Computed values

formula & symmetry & system & theory & remark & result & experimental value \\
\hline
Zn$_{2}$Ge$_{3}$O$_{8}$ & C2/m & - & MACE-MPA-0 (machine-learned potential) & without LO-TO splitting & highest optical phonon frequency at Γ 693 1/cm & - \\
BaCu$_{2}$SiSe$_{4}$ & I222 & +0.8% strain applied along the [100] axis & SevenNet-0 (machine-learned potential) & - & mean atomic volume 25.5 Å3/atom & - \\
L12 Mn$_{3}$Ge & Pm-3m & - & DFT-r2SCAN & - & modulus of rigidity (G) 68 GPa; Young's modulus 160 GPa & - \\
Ca$_{5}$MgSe$_{6}$ & C2/m & - & r2SCAN+rVV10 & - & effective hole mass m$_{h}$ parallel to [101] 0.79 m_e; effective hole mass parallel to b 0.82 m_e; effective hole mass m$_{h}$ parallel to [10−1] 0.84 m_e & - \\
cubic CaF$_{2}$(110) covered by hexagonal Nb$_{4}$AlC$_{3}$(0001) & - & - & r2SCAN+rVV10 & - & shortest nearest-neighbour distance across the interface 2.36 angstrom; interface dipole Δ 2.51 eV & - \\
Ca$_{2}$LaAg$_{4}$ & Immm & - & DFT-r2SCAN & - & volume-normalised absorption cross-section of a small spherical particle in water over 400–700 nm 42 μm²/μm³; volume-normalised absorption cross-section of a small spherical particle in water over 700–1350 nm 4.7 μm²/μm³ & - \\
Ba$_{3}$SrRe$_{2}$O$_{9}$ & P6$_{3}$/m & - & DFT-r2SCAN & - & NN Re–O separation 1.89 angstrom; NN Sr–O separation 2.42 angstrom; NN Ba–O separation 2.74 angstrom & - \\
GaCr2Te4 & Fd-3m & - & r2SCAN+rVV10 & - & N(E$_{F}$) 0.29 per eV per atom & - \\
La$_{3}$Si$_{2}$O$_{8}$F & C2/c & - & DFT-HSE06 & - & calculated energy gap 6.61 eV & - \\
Co2Pd2Mn & I4mm & - & r2SCAN+SOC & - & density of states within about 0.2 eV of the Fermi energy 0.619 states/eV per atom; largest atomic spin magnetic moment 3.688 μB; magnitude of the largest atomic orbital magnetic moment 0.083 μB & - \\
Sc$_{6}$TeO$_{12}$ & R-3 & pressurized to 12 GPa & G0W0+BSE & - & electron–hole binding energy of the lowest direct excitonic state 0.650 eV; reflectance R at λ = 589 nm 12.71 %; RI at 589 nm 2.108 & - \\
YZr$_{2}$Rh$_{3}$ & P4/mmm & - & DFT-r2SCAN & - & V$_{zz}$(Y) -6.40 ×10²¹ V/m²; asymmetry parameter of the electric field gradient at Y 0.00; V$_{zz}$(Zr) 0.56 ×10²¹ V/m²; asymmetry parameter of the electric field gradient at Zr 0.00; Zr quadrupolar coupling constant C$_{Q}$ (absolute value) 2.40 MHz; highest nuclear quadrupole resonance frequency of zirconium 0.721 MHz & - \\
amorphous Hf64Si20Zr16 oxynitride with 12% N & - & - & r2SCAN+rVV10 & a learned potential made the glass & ε$_{∞}$ 4.33; total static dielectric constant 17.8 & - \\
TlPbTeCl & R3m & - & PET-OMAD-S (machine-learned potential) & - & minimum optical phonon frequency ω$_{min}$ at the Γ point (imaginary modes negative) 41.05 1/cm & - \\
ditungsten trinitride & Cm & - & DFT-r2SCAN & - & W-5d N(E$_{F}$) per eV per W atom 0.039; N-2p N(E$_{F}$) per eV per N atom 0.012 & - \\
barium fluorogermanate & R-3m & oxygen substitutional on fluorine (OF) & r2SCAN with HSE06 band edges & - & trap level E$_{t}$ − E$_{v}$ (2+/+) 0.70 eV; trap depth E$_{c}$ − E$_{t}$ (2+/+) 7.87 eV; trap level E$_{t}$ − E$_{v}$ (+/0) 1.39 eV; trap depth E$_{c}$ − E$_{t}$ (+/0) 7.18 eV; trap level E$_{t}$ − E$_{v}$ (0/-) 4.30 eV; trap depth E$_{c}$ − E$_{t}$ (0/-) 4.27 eV & - \\
Si$_{3}$H$_{12}$GaN & R3m & - & HSE06+D3 & without LO-TO splitting & highest optical phonon frequency at Γ 2285 1/cm & - \\
CsCl-type caesium iodide & Pm-3m & - & vdW-DF2 & - & lattice parameter a 4.692 angstrom & a = 4.562 Å (CsCl structure, x-ray diffraction) \\
Sr$_{6}$Mg$_{23}$ & Fm-3m & - & DFT-r2SCAN & metallic, and in good metals electrons carry most of the heat & ratio of bulk modulus to shear modulus 1.54; longitudinal speed of sound 5.05 km/s; S-wave velocity V$_{S}$ 2.98 km/s; Debye sound velocity v$_{D}$ 3.30 km/s; θ$_{D}$ 322 K; lower limit of lattice thermal conductivity 0.66 W/(m·K) & - \\
dicalcium ruthenate & P2$_{1}$/c & isolated Ta impurity & DFT-r2SCAN & it replaces Ru & ΔH$_{soln}$ (at solute saturation) 0.40 eV; volume change ΔV 4.6 Å³ per solute atom & - \\
Sc2TiC2 & C2/m & on the lattice of Sc2MnC2 & DFT-PBEsol & - & reflectance R at λ = 589 nm 41.45 %; RI at 589 nm 2.725; imaginary refractive index (589 nm) 2.178; RI at 193 nm 1.776; imaginary refractive index (193 nm) 1.828 & - \\
Ag2CdSnTe4 & I-42m & - & r2SCAN+rVV10 & - & DOS at E$_{F}$ with SOC 0.007 per eV per atom & - \\
rock-salt PbTe & Fm-3m & N on Te's site, in the growth that favours it most & r2SCAN+rVV10 with HSE06 band edges & - & E$_{form}$ (E$_{F}$ at midgap) 2.93 eV & - \\
SrGe$_{4}$O$_{9}$ & P321 & - & DFT-r2SCAN & - & frequency of the strongest IR mode 573 1/cm; intensity of the strongest IR band 1350 km/mol; total intensity of the IR-active modes 8641 km/mol; largest ω$_{LO}$ among the polar modes 920 1/cm & - \\
LaIrP & I41md & - & DFT-r2SCAN & - & calculated energy gap 0.00 eV & band gap = 0 eV (a metal, no gap) \\
ZrCuCd & P4/nmm & - & DFT-r2SCAN & - & B$_{0}$ 98 GPa & - \\
Zr$_{6}$As$_{2}$N & C2/m & - & DFT-r2SCAN & - & zirconium 4d occupation number per atom 3.0; Zr 4d-band center vs. E$_{F}$ (occupied states) -1.99 eV; arsenic 4s occupation number per atom 1.5; As 4s-band center vs. E$_{F}$ (occupied states) -11.88 eV; arsenic 4p occupation number per atom 3.7; As 4p-band center vs. E$_{F}$ (occupied states) -4.02 eV & - \\
Lu$_{3}$Si$_{5}$ in contact with Si(110), with Al segregation & - & - & r2SCAN with HSE06 band edges & this method failed its lab check & n-type Schottky barrier 0.54 eV; p-type Schottky barrier 0.58 eV & - \\
TiPd3Au2 & Cmmm & - & DFT-r2SCAN & without LO-TO splitting & highest optical phonon frequency at Γ 221 1/cm & - \\
Y$_{4}$Ru$_{3}$Ag & P4/mmm & - & DFT-r2SCAN & - & unscreened plasma frequency 4.27 eV; √⟨v_F²⟩ 5.65 ×10⁵ m/s; ρλ 16.5 ×10⁻¹⁶ Ω m²; minimum plasma frequency 4.11 eV; maximum plasma frequency 4.57 eV; ρλ product along the best axis 15.7 ×10⁻¹⁶ Ω m² & - \\
Ag2MgSiTe4 & I-42m & Al on Si's site, in the growth that favours it most & r2SCAN+rVV10 with HSE06 band edges & - & defect formation energy at the valence band maximum (q = 0) 0.60 eV; defect formation energy at the valence band maximum (q = -1) 0.72 eV & - \\
Pa2O5H2 & Cmmm & - & r2SCAN shifted to the HSE06 gap + spin-orbit coupling & - & static refractive index n(0) 1.96; optical permittivity ε$_{opt}$ 3.84; RI at 589 nm 2.01; static electronic birefringence 0.159; refractive-index anisotropy at 589 nm 0.170; ν$_{d}$ 30 & - \\